DFT results

Pb2Ge5O12 (R-3) / r2SCAN+rVV10 / crystal density 5.86 g/cm^3 / cohesive energy 4.88 eV/atom
Lu5Pb3 (P63/mcm) / r2SCAN meta-GGA / crystal density 11.49 g/cm^3 / cohesive energy 4.35 eV/atom / Fermi-level density of states 0.493 per eV per atom
Ti4B4O (Pmmm), no spin / r2SCAN meta-GGA / crystal density 4.78 g/cm^3 / cohesive energy 6.54 eV/atom / Fermi-level density of states 0.338 per eV per atom
LuY3Te4 (Pm-3m) / r2SCAN meta-GGA / crystal density 6.86 g/cm^3 / cohesive energy 4.66 eV/atom / Fermi-level density of states 0.59 per eV per atom
KCd2IO6 (R3) / r2SCAN meta-GGA / crystal density 5.65 g/cm^3 / energy above the convex hull of competing phases -4 meV per atom / cohesive energy 3.16 eV/atom
Au2TlPb (P-6m2) / DFT (PBEsol) / crystal density 13.76 g/cm^3 / Fermi-level density of states 0.39 per eV per atom
La3SnSe3 (C2) / r2SCAN+rVV10 / crystal density 6.53 g/cm^3 / cohesive energy 5.43 eV/atom
K2PtI4Cl2 (I4/mmm) / r2SCAN+rVV10 / crystal density 4.67 g/cm^3 / energy above the convex hull of competing phases 49 meV per atom / cohesive energy 2.88 eV/atom
ScW3N6 (P63/mcm) / r2SCAN meta-GGA / crystal density 9.47 g/cm^3 / cohesive energy 6.36 eV/atom / Fermi-level density of states 0.46 per eV per atom
KSr2I4Br (I4/mcm) / r2SCAN+rVV10 / crystal density 4.46 g/cm^3 / energy above the convex hull of competing phases 31 meV per atom / cohesive energy 3.47 eV/atom
Ag2YScO4 (Pnnm) / DFT (PBE) / crystal density 5.56 g/cm^3 / energy above the convex hull of competing phases 19 meV per atom / cohesive energy 5.49 eV/atom
SnSbTe (P-3m1) / r2SCAN+rVV10 / crystal density 6.28 g/cm^3 / energy above the convex hull of competing phases 13 meV per atom / cohesive energy 3.10 eV/atom / Fermi-level density of states 0.03 per eV per atom